{"formula": "monoclinic Al9Ir3La2", "sg": "C2/c, monoclinic", "xc": "r²SCAN", "ΔE_hull [meV atom⁻¹]": 0.0, "cohesive energy per atom [eV per atom]": 5.28, "N(E_F) [per eV per atom]": 0.35, "unrenormalised electronic heat capacity coefficient [mJ/(mol K²)]": 11.6, "crystal density [g cm⁻³]": 7.45, "SOC-corrected formation energy [eV per atom]": -0.881}
{"formula": "monoclinic CrSc2Tl3Te6", "sg": "C2/m, monoclinic", "xc": "r²SCAN+rVV10", "ΔE_hull [meV atom⁻¹]": 23, "cohesive energy per atom [eV per atom]": 3.69, "N(E_F) [per eV per atom]": 0.11, "unrenormalised electronic heat capacity coefficient [mJ/(mol K²)]": 3.1, "crystal density [g cm⁻³]": 6.97, "SOC-corrected formation energy [eV per atom]": -0.804}
{"formula": "Ca3PtAl3Si2", "sg": "P-62m", "xc": "r²SCAN", "ΔE_hull [meV atom⁻¹]": 18, "cohesive energy per atom [eV per atom]": 4.28, "N(E_F) [per eV per atom]": 0.34, "unrenormalised electronic heat capacity coefficient [mJ/(mol K²)]": 7.29, "crystal density [g cm⁻³]": 4.19, "SOC-corrected formation energy [eV per atom]": -0.715}
{"formula": "cubic Co4MnTa", "sg": "F-43m, cubic", "xc": "r²SCAN", "ΔE_hull [meV atom⁻¹]": 36, "cohesive energy per atom [eV per atom]": 5.17, "N(E_F) [per eV per atom]": 0.85, "unrenormalised electronic heat capacity coefficient [mJ/(mol K²)]": 12.00, "crystal density [g cm⁻³]": 10.62, "SOC-corrected formation energy [eV per atom]": -0.156}
{"formula": "CoNiCu2", "sg": "R3m", "xc": "r²SCAN", "ΔE_hull [meV atom⁻¹]": 64, "cohesive energy per atom [eV per atom]": 4.24, "N(E_F) [per eV per atom]": 0.60, "unrenormalised electronic heat capacity coefficient [mJ/(mol K²)]": 5.64, "crystal density [g cm⁻³]": 9.18}
{"formula": "tetragonal AuCu3Sr2Sb4", "sg": "P-4m2, tetragonal", "xc": "r²SCAN", "ΔE_hull [meV atom⁻¹]": 43, "cohesive energy per atom [eV per atom]": 3.40, "N(E_F) [per eV per atom]": 0.32, "unrenormalised electronic heat capacity coefficient [mJ/(mol K²)]": 7.5, "crystal density [g cm⁻³]": 7.51, "SOC-corrected formation energy [eV per atom]": -0.515}
{"formula": "Ag5Au2Zn4", "sg": "C2/m", "xc": "r²SCAN", "ΔE_hull [meV atom⁻¹]": 27, "cohesive energy per atom [eV per atom]": 2.55, "N(E_F) [per eV per atom]": 0.24, "unrenormalised electronic heat capacity coefficient [mJ/(mol K²)]": 6.2, "crystal density [g cm⁻³]": 11.2, "SOC-corrected formation energy [eV per atom]": -0.092}
{"formula": "Y3Mg3Ir2Pt", "sg": "P-62m", "xc": "r²SCAN", "ΔE_hull [meV atom⁻¹]": 0.0, "cohesive energy per atom [eV per atom]": 4.97, "N(E_F) [per eV per atom]": 0.59, "unrenormalised electronic heat capacity coefficient [mJ/(mol K²)]": 12.42, "crystal density [g cm⁻³]": 8.21, "SOC-corrected formation energy [eV per atom]": -0.793}
{"formula": "tetragonal NbHfGe", "sg": "I4/mmm, tetragonal", "xc": "r²SCAN", "ΔE_hull [meV atom⁻¹]": 7, "cohesive energy per atom [eV per atom]": 6.25, "N(E_F) [per eV per atom]": 0.45, "unrenormalised electronic heat capacity coefficient [mJ/(mol K²)]": 3.15, "crystal density [g cm⁻³]": 10.44, "SOC-corrected formation energy [eV per atom]": -0.690}
{"formula": "tetragonal IrCeSi3", "sg": "I4mm, tetragonal", "observed": "Sommerfeld coefficient = 120 mJ/(mol K²) (low-temperature specific heat)", "xc": "r²SCAN", "ΔE_hull [meV atom⁻¹]": 0.0, "cohesive energy per atom [eV per atom]": 5.91, "N(E_F) [per eV per atom]": 0.33, "unrenormalised electronic heat capacity coefficient [mJ/(mol K²)]": 3.85, "crystal density [g cm⁻³]": 7.84, "SOC-corrected formation energy [eV per atom]": -0.883}
{"formula": "orthorhombic CrK2As2", "sg": "Ibam, orthorhombic", "xc": "r²SCAN+rVV10", "ΔE_hull [meV atom⁻¹]": 43, "cohesive energy per atom [eV per atom]": 2.81, "N(E_F) [per eV per atom]": 0.73, "unrenormalised electronic heat capacity coefficient [mJ/(mol K²)]": 8.55, "crystal density [g cm⁻³]": 3.16}
{"formula": "hexagonal Al3NiHf3Ge2", "sg": "P-62m, hexagonal", "xc": "r²SCAN", "ΔE_hull [meV atom⁻¹]": 38, "cohesive energy per atom [eV per atom]": 5.32, "N(E_F) [per eV per atom]": 0.40, "unrenormalised electronic heat capacity coefficient [mJ/(mol K²)]": 8.46, "crystal density [g cm⁻³]": 9.21, "SOC-corrected formation energy [eV per atom]": -0.620}